Y2Te3 (C2/m), at 300 K by r2SCAN+rVV10 -> size of cubic forces relative to harmonic forces in per cent for classical thermal motion 19, percent of heat-carrying phonon scattering due to four-phonon processes 5, percentage contribution of tunneling to thermal conductivity 4
C2H3CuN4S (P21/c, monoclinic), (100) surface plane, top layer H (out of CH), then C (out of CH) and 2 H by r2SCAN+rVV10 -> outward displacement of the outermost H atoms relative to the slab centre 0.03 Å
AgCoSrP (P4/nmm, tetragonal) by r2SCAN -> ⟨V_Bader⟩(Sr) 19.7 Å3, ⟨V_Bader⟩(Co) 11.8 Å3, ⟨V_Bader⟩(Ag) 26.6 Å3, ⟨V_Bader⟩(P) 22.4 Å3
SnCdNa2Se2S2 (C2, monoclinic) by r2SCAN+rVV10 -> energy above the convex hull 36 meV atom⁻¹, atomization energy per atom 3.24 eV per atom, ρ 4.26 g/cm^3, spin-orbit-corrected formation energy per atom -0.908 eV per atom